Calculated properties

formula & symmetry & method & energy above hull [meV/atom] & density [g/cm³] & formation energy with spin-orbit coupling [eV/atom] \\
\hline
Cd2 Ni1 O6 Pa1 & C2/m & r2SCAN+U & 114 & 8.06 & -2.090 \\